At the HSE level, BeMg3TeS3 (Amm2) shows a volume of 22.7 Å3/atom. At the r²SCAN level, NbVIr6 intermetallic (P-6m2, no. 187) shows a volume-specific absorption cross-section σ_abs/V of a small sphere in H₂O (400–700 nm) of 6.2 μm²/μm³ and a volume-specific absorption cross-section σ_abs/V of a small sphere in H₂O (700–1350 nm) of 2.6 μm²/μm³. At the DFT-LDA level, the Pb_Bi defect (site 2 of 2) in ScBi2InO6 (scandium bismuth indium oxide) (R3, no. 146) (1 in 8) shows a total magnetic moment per cell of 1 μ_B and a maximum spin magnetic moment on a single atom of 0.281 μ_B. At the r2SCAN+rVV10 with HSE06 band edges level, Se vacancy in alpha-SnSe (Pnma) (remark: further charges may be stable) shows a ZPL energy for electron capture by the +1 charge state of 0.73 eV, a relaxation energy for electron capture in charge state +1 of 0.58 eV, a mean phonon energy Eph for capture of an electron by the +1 charge state of 5 meV, a lower bound on the electron–phonon coupling strength (Huang–Rhys S) for electron capture at defect charge +1 of 121.9 and a classical activation energy for non-radiative electron capture by a centre of charge +1 of 0.01 eV. According to PET-OMAD-S (machine-learned potential), NbRhGe (niobium rhodium germanide) (F-43m, no. 216) has a Voigt–Reuss–Hill shear modulus of 77.58 GPa, an E_VRH of 204.7 GPa, an elastic stiffness c11 of 270.6 GPa, an elastic stiffness c12 of 147.9 GPa, an elastic stiffness c44 of 90.77 GPa and a polycrystalline Poisson's ratio ν (Hill average) of 0.319. At the r2SCAN+rVV10 with HSE06 band edges level, the PbTe (100)/ScAlN2 (010) [wurtzite (10-10)] interface shows a VBO (PbTe − ScAlN2) of 1.10 eV and a CBO (PbTe − ScAlN2) of -2.72 eV. According to r2SCAN + spin-orbit coupling, electrons in Cu2GaAlTe4 (I-4) (remark: The undoped crystal's own electrons and holes change the coefficient by 10 μV/K or more up to 10¹⁸ per cm³ at 900 K, and the second set's often at heavier doping and lower temperature too. Those values hang on the gap, and on giving electrons and holes the same relaxation time. r2SCAN usually makes a gap too narrow. HSE06 gives these bands a gap of 1.39 eV) has a peak thermoelectric power factor per relaxation time at room temperature of 6.1 ×10¹⁰ W/(m K² s), a peak thermoelectric power factor per relaxation time at 600 K of 21 ×10¹⁰ W/(m K² s) and a peak thermoelectric power factor per relaxation time at 900 K of 36 ×10¹⁰ W/(m K² s). At the GGA-PBEsol level, VPd3Au2 (Cmmm) (on the lattice of TiPd3Au2) shows a lowest zone-centre optic mode frequency (negative when imaginary) of 87.83 cm-1. At the r2SCAN+rVV10 level, C14H8Cl2 (P-1) shows a shear modulus of 5.4 GPa, an E of 14.3 GPa, a Poisson's ratio of 0.32, a crystal density of 1.64 g/cc, an incompressibility K of 12.7 GPa and a universal anisotropic index of 1.9. According to r²SCAN, Y3MgAgAu2In2 (Amm2, no. 38) has a ρλ along the worst axis of 35.6 ×10⁻¹⁶ Ω m². According to vdW-DF-cx, Hf2Pt6C (hafnium platinum carbide) (Fm-3m, no. 225) has an electronic density of states near the Fermi level (within about 0.2 eV) of 0.683 states/eV per atom. At the r2SCAN+U+rVV10 level, FePdSbO5 (P21) shows a site magnetic moment (max.) of 3.98 μ_B, a μ_0M_s of 0.00 T and a FM stabilisation energy against the most favourable competing order of -90 meV per magnetic atom.